Calculated properties

## La$_{2}$YLuO$_{4}$Te$_{2}$ in Amm2, no. 38
r2SCAN results
unit cell volume: 410.5 Å³
number of formula units Z: 2
volume per atom: 20.53 Å³

## inverse perovskite Sc$_{3}$InN
CHGNet 0.3.0 (machine-learned potential) results
volume of the conventional unit cell: 89.49 Å³
number of atoms in the cell: 5
volume per atom: 17.90 Å³

## Cs$_{2}$RbCuF$_{6}$ in Fm$\bar{3}$m, no. 225
r2SCAN results
unit cell volume (40 atoms): 758.2 Å³
volume per atom: 18.95 Å³

## NbVAu$_{2}$ in P4/mmm, no. 123
vdW-DF-C09 results
volume of the unit cell (Z = 1): 64.15 Å³

## Re3Te2Se2Br in P-1
PET-OMat-S+D3(BJ) (machine-learned potential) results
volume of the unit cell (16 atoms): 399.6 Å³
volume per atom: 24.97 Å³

## NbTaC$_{2}$ in P4/mmm, no. 123
PBEsol results
unit cell volume: 43.85 Å³
number of formula units Z: 1
volume per atom: 10.96 Å³

## LiMgP in P4/nmm, no. 129
r²SCANh results
unit-cell volume (Z = 2): 109.7 Å³

## Al3Mo2Cu in P4/mmm
PBEsol results
conventional cell volume (Z = 1): 87.95 Å³

## Sc$_{4}$Fe$_{3}$In$_{16}$ in P4/mmm, no. 123
r2SCAN results
volume of the conventional unit cell: 504.4 Å³
number of atoms in the cell: 23

## Ba$_{3}$Au$_{2}$Ge$_{2}$ in Immm, no. 71
r2SCAN results
volume of the unit cell: 444.9 Å³
number of formula units Z: 2

## cesium lithium tungstate in F$\bar{4}$3m, no. 216
SevenNet-l3i5 (machine-learned potential) results
unit cell volume (Z = 4): 639.8 Å³
volume per atom: 22.85 Å³

## PmP$_{2}$O$_{6}$Br in C2/m, no. 12
r²SCAN+rVV10 results
cell volume (Z = 4): 615.2 Å³
volume per atom: 15.38 Å³

## Mo$_{2}$SnS$_{6}$ in P$\bar{3}$m1, no. 164
r²SCAN+rVV10 results
cell volume V: 175.8 Å³
number of atoms in the cell: 9

## CaMgMn$_{2}$Ge$_{2}$ in P4mm, no. 99
r2SCAN results
cell volume: 117.4 Å³
number of atoms in the cell: 6

## LiHg2AlSe4 in I-4
AM05 results
volume of the unit cell: 414.8 Å³
number of formula units Z: 2

## Th$_{2}$SbTe in Fm$\bar{3}$m, no. 225
r²SCAN+rVV10 results
unit cell volume: 454.7 Å³
number of formula units Z: 4
volume per atom: 28.42 Å³